alpha-AgGaO2 in R-3m by r2SCAN + spin-orbit coupling (remark: The undoped crystal's own electrons and holes change the coefficient by 10 μV/K or more up to 10¹⁸ per cm³ at 900 K, and the second set's often at heavier doping and lower temperature too. Those values hang on the gap, and on giving electrons and holes the same relaxation time. r2SCAN usually makes a gap too narrow. HSE06 gives these bands a gap of 2.01 eV) => intrinsic thermopower at 600 K with a scattering rate proportional to the density of states -884 μV K⁻¹, intrinsic thermopower at 900 K with a scattering rate proportional to the density of states -584 μV K⁻¹
BaAg2O2 in I41/amd, interstitial H by r2SCAN with HSE06 band edges (remark: further charges may be stable) => (-1/+1) thermodynamic transition level above the valence band edge 2.27 eV, (-1/+1) thermodynamic transition level below the conduction band edge 0.79 eV
Pd6Ag5As in No. 71 by r2SCAN meta-GGA => real part of the dielectric function at 633 nm -8.1, imaginary relative permittivity (2nk) at 633 nm 17
Be4Te3Se in P-4m2, (001) surface, ending in half a plane of Be over Se, from the bulk band edges by r2SCAN meta-GGA => E_vac − E_VBM 5.41 eV
Co2Cd2Ge in No. 164 by SevenNet-0 (machine-learned potential) => minimum optical phonon frequency ω_min at the Γ point (imaginary modes negative) 84.65 cm^-1
Th6Mn23-type Hf6Co23 by r2SCAN meta-GGA (remark: the magnetic order is undecided) => largest atom-resolved magnetic moment 2.15 μB, net magnetization 1.04 T, absolute value of the spin polarization at EF 26 % [lab value: saturation moment per atom 0.523 μB (Th6Mn23 type)]
K4MgCl6 in No. 229 by r2SCAN+rVV10 => shear modulus 11 GPa, tensile modulus 26 GPa
BeIn2I4 in No. 4 by r2SCAN+rVV10 => E_hull 12 meV/atom, crystal binding energy relative to isolated atoms 2.71 eV per atom, D_calc 4.90 g/cm³, E_form (SOC) -0.546 eV per atom
Ca2ScZrO6 in No. 14 by HSE06 hybrid DFT => calculated band gap 0.00 eV
BaAu in No. 221 by r2SCAN meta-GGA => real part of the dielectric function at 633 nm -1.9, imaginary relative permittivity (2nk) at 633 nm 6.4
La2FeN3 in C2/c by r2SCAN meta-GGA => average QTAIM charge of La 1.83 e, average QTAIM charge of Fe 1.23 e, average QTAIM charge of N -1.63 e
PbCH5SBr3 in No. 6 by r2SCAN meta-GGA => average electron effective mass 0.35 mₑ